First-principles data

In2GaAlAs4 (Pm) by PBE → cell volume (8 atoms) 212.2 Å³
Ti2AuGa (I-4m2) by r2SCAN → cell volume (Z = 2) 131.3 Å³
wurtzite beryllium telluride (P6_3mc) by PBEsol → cell volume 88.32 Å³, number of formula units Z 2
B2 RhAl (Pm-3m) by r²SCAN+rVV10 → cell volume 26.33 Å³, number of atoms in the cell 2
MgZnSe2 (P3m1) by SevenNet-0 (machine-learned potential) → cell volume 101.3 Å³, number of formula units Z 1, volume per atom 25.32 Å³
In4Al3GaO12 (P-1) by SevenNet-0 (machine-learned potential) → cell volume (20 atoms) 207.6 Å³
KNiO2 (C2/m) by r²SCAN+U → cell volume 94.32 Å³, number of formula units Z 2
InGa2Te2 (R3m) by r2SCAN → cell volume (hexagonal axes) 402.0 Å³, number of formula units Z 3, volume per atom 26.80 Å³